Computed values

1. Li3MgSi4 in P41, #76: r2SCAN shear elastic modulus 26 GPa, Young modulus 67 GPa
2. N3Nb2 in Immm, #71: r2SCAN shear elastic modulus 109.9 GPa, Young modulus 289 GPa
3. Dy4HgS2 in Cmcm, #63: r2SCAN shear elastic modulus 38 GPa, Young modulus 98 GPa
4. CIn2La6 in Fm-3m, #225: r2SCAN shear elastic modulus 26.4 GPa, Young modulus 65.2 GPa, lateral contraction ratio ν 0.23, ρ_calc 6.48 g/cm³, bulk modulus 40.6 GPa, Ranganathan–Ostoja-Starzewski anisotropy index 0.02
5. BRh3Sn in P4/mbm, #127: r2SCAN shear elastic modulus 73.7 GPa, Young modulus 199 GPa, lateral contraction ratio ν 0.35, ρ_calc 10.5 g/cm³, bulk modulus 217 GPa, Ranganathan–Ostoja-Starzewski anisotropy index 0.14
6. tetragonal YC2 in I4/mmm: r2SCAN shear elastic modulus 47 GPa, Young modulus 124 GPa
7. Cu3Pd2Sr in P6/mmm, #191: r2SCAN shear elastic modulus 45.6 GPa, Young modulus 120 GPa, lateral contraction ratio ν 0.31, ρ_calc 8.11 g/cm³, bulk modulus 104 GPa, Ranganathan–Ostoja-Starzewski anisotropy index 0.16
8. Ge3RhSr in Cmmm, #65: r2SCAN shear elastic modulus 40 GPa, Young modulus 103 GPa
9. Nb3PtRh2 in P4/mmm, #123: r2SCAN shear elastic modulus 90.4 GPa, Young modulus 241 GPa, lateral contraction ratio ν 0.33, ρ_calc 11.9 g/cm³, bulk modulus 241 GPa, Ranganathan–Ostoja-Starzewski anisotropy index 1.7
10. FeMoPt4 in C2/m, #12: r2SCAN shear elastic modulus 112 GPa, Young modulus 293 GPa, lateral contraction ratio ν 0.31, ρ_calc 17.4 g/cm³, bulk modulus 259 GPa, Ranganathan–Ostoja-Starzewski anisotropy index 0.72
11. AsCaPt in I41md, #109: r2SCAN shear elastic modulus 33.8 GPa, Young modulus 90.7 GPa, lateral contraction ratio ν 0.34, ρ_calc 8.00 g/cm³, bulk modulus 90.3 GPa, Ranganathan–Ostoja-Starzewski anisotropy index 0.22
12. BaCu2Zn5 in Immm, #71: r2SCAN shear elastic modulus 20.5 GPa, Young modulus 53.8 GPa, lateral contraction ratio ν 0.32, ρ_calc 6.66 g/cm³, bulk modulus 46.2 GPa, Ranganathan–Ostoja-Starzewski anisotropy index 0.55
13. AgAuO4Pt in Imma, #74: r2SCAN shear elastic modulus 19.2 GPa, Young modulus 54.7 GPa, lateral contraction ratio ν 0.42, ρ_calc 9.82 g/cm³, bulk modulus 118 GPa, Ranganathan–Ostoja-Starzewski anisotropy index 6.3
14. Y4ZnC2Bi in P-6m2: r2SCAN shear elastic modulus 43.3 GPa, Young modulus 110 GPa, lateral contraction ratio ν 0.26, ρ_calc 6.18 g/cm³, bulk modulus 77.2 GPa, Ranganathan–Ostoja-Starzewski anisotropy index 0.07
15. Co2Er3Ge4 in C2/m, #12: r2SCAN shear elastic modulus 62 GPa, Young modulus 155 GPa
16. Ba4Te3F2 in C2/m: r²SCAN+rVV10 shear elastic modulus 17.0 GPa, Young modulus 44.1 GPa, lateral contraction ratio ν 0.29, ρ_calc 5.33 g/cm³, bulk modulus 35.0 GPa, Ranganathan–Ostoja-Starzewski anisotropy index 0.81